Simulation summary

Formula & Symmetry & Theory & Result \\
\hline
LaPbSbO$_{6}$ & P312 & PBEsol & volume of the unit cell (Z = 1) 133.3 Å³; volume per atom 14.82 Å³ \\
CaHfGe$_{2}$ & P2$_{1}$/m & r2SCAN & unit cell volume (Z = 2) 166.7 Å³; volume per atom 20.84 Å³ \\
Li$_{5}$B$_{6}$C$_{6}$ & P$\bar{3}$1m & r2SCAN & conventional cell volume (Z = 1) 136.7 Å³ \\
CaCo$_{2}$SiSb & I4mm & HISS & volume of the conventional unit cell 165.9 Å³; number of atoms in the cell 10; volume per atom 16.59 Å³ \\
ZnSbO$_{2}$Br & P4mm & r²SCAN+D4 & cell volume V 90.65 Å³; number of atoms in the cell 5 \\
CdHgS$_{2}$ & P3m1 & Stillinger-Weber (force field) & unit-cell volume 99.93 Å³; number of formula units Z 1; volume per atom 24.98 Å³ \\
Zr$_{3}$PdCu$_{2}$Al$_{3}$ & P$\bar{6}$2m & r2SCAN & volume of the conventional unit cell (Z = 1) 152.1 Å³; volume per atom 16.90 Å³ \\
V2Nb3Ta2C7 & R3m & PBEsol & unit cell volume (hexagonal axes) 435.8 Å³; number of atoms in the cell 42; volume per atom 10.38 Å³ \\